{"compound": "TiInSeS", "space_group": "R3m", "method": "MACE-MPA-0 (machine-learned potential)", "lowest optical phonon at the zone centre (negative if imaginary) [cm⁻¹]": 23.58}
{"compound": "Hf3SSe4Te", "space_group": "P3m1", "system": "+0.5% uniaxial strain along [11-20]", "method": "rVV10", "lowest optical phonon at the zone centre (negative if imaginary) [cm⁻¹]": 17.80}
{"compound": "Ba2AuP", "space_group": "Fm-3m", "method": "PBEsol", "lowest optical phonon at the zone centre (negative if imaginary) [cm⁻¹]": 64.80, "birefringence (extraordinary less ordinary index)": 0.000}
{"compound": "Sc4Se3SCl4", "space_group": "Fmm2", "system": "(001) biaxial strain, ε_∥ = +2%, ε_⊥ = 0", "method": "HSE06+D3(BJ)", "lowest optical phonon at the zone centre (negative if imaginary) [cm⁻¹]": 82.57}
{"compound": "Ti6IrBi", "space_group": "Pm-3", "system": "(001)-plane biaxial strain: +1.5%", "method": "r2SCAN", "lowest optical phonon at the zone centre (negative if imaginary) [cm⁻¹]": 90.70}
{"compound": "TiTaSi", "space_group": "P4/nmm", "method": "PET-OMAD-S (machine-learned potential)", "lowest optical phonon at the zone centre (negative if imaginary) [cm⁻¹]": 141.3}
{"compound": "WTe2", "space_group": "R3m", "method": "r2SCAN+rVV10", "lowest optical phonon at the zone centre (negative if imaginary) [cm⁻¹]": 124.7, "mean lattice thermal conductivity at 300 K [W/(m K)]": 18.57, "lattice thermal conductivity across the c axis at 300 K [W/(m K)]": 26.98, "mean lattice thermal conductivity at 300 K with a single isotope of each element [W/(m K)]": 19.13}
{"compound": "Sc2InAlN4", "space_group": "Pm", "method": "PBEsol", "lowest optical phonon at the zone centre (negative if imaginary) [cm⁻¹]": 113.3}
{"compound": "SrAg2GaSi", "space_group": "I4mm", "method": "PBEsol", "lowest optical phonon at the zone centre (negative if imaginary) [cm⁻¹]": 65.42}
{"compound": "MgGeS2", "space_group": "P63mc", "method": "rVV10", "lowest optical phonon at the zone centre (negative if imaginary) [cm⁻¹]": 19.57}
{"compound": "TiRu2Ge", "space_group": "Fm-3m", "method": "rev-vdW-DF2", "lowest optical phonon at the zone centre (negative if imaginary) [cm⁻¹]": 201.7}
{"compound": "Hf2SnPtSe8", "space_group": "P2/m", "system": "-1.2% uniaxial strain along [100]", "method": "r2SCAN+D3(BJ)", "lowest optical phonon at the zone centre (negative if imaginary) [cm⁻¹]": -59.43}
{"compound": "TiTaNi2Al4", "space_group": "Pmm2", "method": "HSE06", "lowest optical phonon at the zone centre (negative if imaginary) [cm⁻¹]": 63.30}
{"compound": "InAl2P2As", "space_group": "P3m1", "system": "(10-10)-plane biaxial strain: +4.5%", "method": "PBEsol", "lowest optical phonon at the zone centre (negative if imaginary) [cm⁻¹]": 57.59, "mean lattice thermal conductivity at 300 K [W/(m K)]": 16.55, "lattice thermal conductivity across the c axis at 300 K [W/(m K)]": 19.86, "lattice thermal conductivity along the c axis at 300 K [W/(m K)]": 9.955, "mean lattice thermal conductivity at 300 K with a single isotope of each element [W/(m K)]": 16.57}
{"compound": "sphalerite-type CdSe", "system": "uniaxial strain ε = +3% along [110]", "method": "HSE06", "lowest optical phonon at the zone centre (negative if imaginary) [cm⁻¹]": 156.8}
{"compound": "CoPtMn", "space_group": "Imm2", "method": "PBEsol", "remark": "doubtful", "lowest optical phonon at the zone centre (negative if imaginary) [cm⁻¹]": 153.4}